stannite-type Cu2ZnSiTe4; DFT (r2SCAN); 1D RMS atomic displacement (Si, 0 K) 5.0 pm; 1D RMS atomic displacement (Si, 300 K) 9.5 pm; 1D RMS atomic displacement (Cu, 0 K) 5.1 pm; 1D RMS atomic displacement (Cu, 300 K) 12.5 pm; 1D RMS atomic displacement (Zn, 0 K) 5.0 pm; 1D RMS atomic displacement (Zn, 300 K) 11.9 pm
Ag2CdGeS4 (space group Pna21, No. 33); DFT (r2SCAN); 1D RMS atomic displacement (Cd, 0 K) 4.9 pm; 1D RMS atomic displacement (Cd, 300 K) 14.8 pm
HgCdTe2 (space group P-4m2, No. 115); DFT (r2SCAN); 1D RMS atomic displacement (Cd, 0 K) 5.0 pm; 1D RMS atomic displacement (Cd, 300 K) 16.4 pm; 1D RMS atomic displacement (Te, 0 K) 4.3 pm; 1D RMS atomic displacement (Te, 300 K) 14.3 pm; 1D RMS atomic displacement (Hg, 0 K) 4.9 pm; 1D RMS atomic displacement (Hg, 300 K) 19.5 pm